| Compound | Space group | Theory | Heat of formation [eV per atom] | experiment |
|---|---|---|---|---|
| TlBiTe<sub>2</sub> (thallium bismuth telluride) | R-3m | DFT (LDA) | -0.25 | - |
| HgICl | Pmm2 | HSE06+D3 | -0.54 | - |
| NbOBrF | Imm2 | r2SCAN+rVV10 | -2.42 | - |
| ZnSrNBr | Cmcm | DFT (r2SCAN) | -1.21 | - |
| NCl3 | Cmc21 | r2SCAN+D4 | 0.39 | - |
| NbCu<sub>2</sub>Ir intermetallic | P4/mmm | DFT (r2SCAN) | -0.05 | - |
| lithium silver telluride (LiAg<sub>3</sub>Te<sub>2</sub>) | P2<sub>1</sub> | r2SCAN+rVV10 | -0.33 | - |
| Ca<sub>5</sub>Cu<sub>2</sub>Cd intermetallic | I4/mcm | DFT (r2SCAN) | -0.17 | - |
| TlSbTe<sub>2</sub> (thallium antimony telluride) | R-3m | PET-OMAD-S (machine-learned potential) | -0.20 | - |
| indium tantalum selenide (InTaSe<sub>2</sub>) | P6<sub>3</sub>/mmc | r2SCAN+rVV10 | -0.74 | - |
| Pb<sub>4</sub>SbF<sub>11</sub> | I4 | DFT (r2SCAN) | -2.53 | - |
| AgCuIn<sub>2</sub> intermetallic | P-3m1 | DFT (PBEsol) | 0.03 | - |
| BiCl3 | Pnma | r2SCAN+D4 | -1.20 | BiCl3 (phase not stated): formation enthalpy = -379 kJ/mol (298 K) |
| sodium copper phosphide (NaCu<sub>2</sub>P<sub>2</sub>) | I4/mmm | DFT (PBE) | -0.31 | - |
| Mn4AsBr5 | Cm | r2SCAN+U+rVV10 | -0.90 | - |
| Ge5Sb2Se8 | Cm | r2SCAN+rVV10 | -0.21 | - |
| HfTiTa2N4 | P2/m | DFT (PBEsol) | -1.54 | - |
| yellow-phase RbSnI3 | Pnma | r2SCAN+rVV10 | -1.03 | - |
| AlCl2La3 | P4/mmm | r2SCAN+rVV10 | -1.22 | - |
| UPa<sub>2</sub>Sb<sub>2</sub>N<sub>3</sub> | P4/nmm | DFT (r2SCAN) | -1.50 | - |
| zinc beryllium platinum sulfide (ZnBe<sub>2</sub>Pt<sub>2</sub>S<sub>5</sub>) | Imm2 | HSEsol | -0.90 | - |
| NbTiCN | P4/mmm | DFT (r2SCAN) | -1.21 | - |
| VOs | Pm-3m | DFT (PBE) | -0.23 | - |
| BaGeB2O6 | P1 | DFT (PBE) | -2.34 | - |
| AgBaTeF | P4/nmm | hybrid DFT (HSE06) | -2.15 | - |
| LiOCN (lithium cyanate) | R3m | hybrid DFT (HSE06) | -0.99 | - |
| Be10O7N2 | R3m | DFT (PBE) | -2.27 | - |
| WVC | I-4m2 | DFT (PBEsol) | -0.23 | - |
| potassium tin bismuth hydride (K<sub>5</sub>Sn<sub>2</sub>Bi<sub>2</sub>H<sub>3</sub>) | P3m1 | rev-vdW-DF2 | -0.26 | - |
| cesium lithium yttrium oxide (Cs<sub>3</sub>Li<sub>2</sub>Y<sub>5</sub>O<sub>10</sub>) | P3m1 | DFT (r2SCAN) | -2.96 | - |
| barium silver phosphide (BaAgP) | P6<sub>3</sub>/mmc | DFT (r2SCAN) | -0.89 | - |
| Na<sub>2</sub>SeO<sub>3</sub> (sodium selenite) | P6<sub>3</sub> | DFT (PBE) | -1.42 | Na2SeO3 (P21/c): formation enthalpy = -959 kJ/mol (298 K) |